Calculated properties

Compound & Space group & System & experiment & Theory & Remark & Result \\
\hline
ruthenium oxide & #205 & - & RuO2 (tetragonal, P42/mnm): formation enthalpy -306 kJ/mol, or -1.06 eV/atom (298 K) & r2SCAN+D3 & - & E$_{form}$ -1.14 eV per atom \\
ZnGa2Se4 & P-42m & Al on Zn's site, in the growth that favours it most & - & r2SCAN with HSE06 band edges & - & defect formation energy ΔH$_D$,q (q = +1, E$_F$ = E$_V$) -1.21 eV; defect formation energy ΔH$_D$,q (q = 0, E$_F$ = E$_V$) 0.94 eV \\
La$_3$Mn$_2$N$_6$ & #139 & - & - & r2SCAN & - & interband ε$_2$ at 3 eV 6.2; interband ε$_2$ at 5 eV 7.9 \\
Na$_3$Cr$_3$GeSe$_8$ & #166 & - & - & r2SCAN & - & convex hull distance ΔE$_{hull}$ 16 meV/atom; crystal binding energy relative to isolated atoms 3.45 eV per atom; calculated density 4.68 g cm⁻³ \\
Co$_2$Ir$_2$Rh & #83 & 1 + 1 superlattice & - & r2SCAN & - & E$_{form}$ 0.05 eV per atom \\
arsenic replacing germanium or silicon at the interface of PtSi(110) on Si$_{0.5}$Ge$_{0.5}$(111) & - & 0.63×10¹⁴ per cm² & - & r2SCAN & a nearly equal site gives another shift; the reference site may not be converged; an idealized interface; this method failed its lab check & dopant energy at the interface relative to that in bulk Si$_{0.5}$Ge$_{0.5}$ -0.66 eV; dopant energy at the interface relative to that in bulk PtSi -1.70 eV \\
Cu$_3$Zn$_2$Ga & #65 & - & - & r2SCAN & - & calculated E$_{gap}$ 0.00 eV \\
potassium hydride & #225 & Ba-on-K substitution & - & HSE06 & further charges may be stable & donor level (+/0) above E$_v$ 3.82 eV; donor level (+/0) below E$_c$ 0.68 eV \\